Crystal; Space group; System; Theory; Remark; Formation energy per atom [eV/atom]
K4FeTe3; No. 62; -; r2SCAN meta-GGA; -; -0.96
Mg2HgS3; No. 9; -; r2SCAN meta-GGA; -; -1.18
LiCrSi2O6 pyroxene; No. 15; -; r2SCAN+U; -; -2.85
Zr2VTiSi4; No. 6; -; MACE-MPA-0 (machine-learned potential); -; -0.72
SnPtS4; No. 10; -; optB88-vdW; -; -0.67
Ba3Sr2N2S2; No. 8; -; DFT (PBEsol); -; -1.20
Ga2V4O9; No. 15; -; r2SCAN+U; -; -2.38
BaPdAgGa; No. 160; -; r2SCAN meta-GGA; -; -0.49
BaSrTi2O6; No. 225; -; LAK; -; -3.42
Gd2VO4(AsO4); No. 119; -; r2SCAN meta-GGA; -; -2.91
BiSc3O6; P2/c; -; r2SCAN+rVV10; -; -3.19
C4H10N8O8; No. 14; -; r2SCAN+rVV10; -; -0.20
Tl3Sm2DyS6; No. 12; -; r2SCAN+rVV10; -; -1.72
Pd4Ni; No. 166; in the ferromagnetic phase; BEEF-vdW; -; 0.01
Nb3Pd4C3; P4/nmm; -; r2SCAN meta-GGA; -; -0.36
KSrZnSiC6; No. 187; -; r2SCAN meta-GGA; -; -0.15
InTiS2; No. 166; -; r2SCAN meta-GGA; -; -1.19
Zr2Pt9Bi; No. 123; -; r2SCAN meta-GGA; -; -0.74
YAlSi; No. 194; -; r2SCAN meta-GGA; -; -0.65
ZnCo2O4; No. 227; -; r2SCAN meta-GGA; -; -1.50
LaPd4Al2; No. 139; -; BEEF-vdW; -; -0.83
ScNbO4; No. 12; -; r2SCAN meta-GGA; -; -3.34
CsMo3Se3; No. 176; -; r2SCAN+rVV10; -; -0.86
Ag2Cu3CoSn2; No. 6; -; DFT-LDA; doubtful: it includes the strain energy of another functional's geometry; 0.13
Pd5Se2; No. 15; -; r2SCAN meta-GGA; -; -0.20
VMn2Fe5; No. 139; -; r2SCAN meta-GGA; -; 0.05
AgZn2Ga; No. 44; -; r2SCAN meta-GGA; -; 0.05
ScZr3Pd12; No. 123; -; r2SCAN meta-GGA; -; -0.87
Fe4GaAl3; Pmmm; -; r2SCAN meta-GGA; -; -0.22
C6H18Br4N2Po; No. 9; -; r2SCAN+rVV10; -; -0.32
Cs2Ni3F8; No. 12; -; r2SCAN+U; -; -2.50
In2Al3As4P; No. 160; -; r2SCAN meta-GGA; -; -0.51